| Compound | Symmetry | Method | Volume of the conventional unit cell (hexagonal axes) [Å³] | Number of formula units Z |
|---|---|---|---|---|
| Hg$_4$ZnS$_4$Se | R3m, no. 160 | PBEsol+D3(BJ) | 724.2 | 3 |